Simulation summary

r2SCAN shifted to the HSE06 gap with spin–orbit coupling run on francium sodium bismuth iodide (Fr2NaBiI6) (Fm-3m) finished: optical absorption coefficient for vertical transitions at a wavelength of 589 nm = 0.00 per μm, theoretical maximum power conversion efficiency of a 0.5 μm thick solar cell from direct absorption = 14.4 %
r2SCAN shifted to the HSE06 gap run on Sr2BiAlO6 (Fm-3m) finished: optical absorption coefficient for vertical transitions at a wavelength of 589 nm = 0.00 per μm, theoretical maximum power conversion efficiency of a 0.5 μm thick solar cell from direct absorption = 5.9 %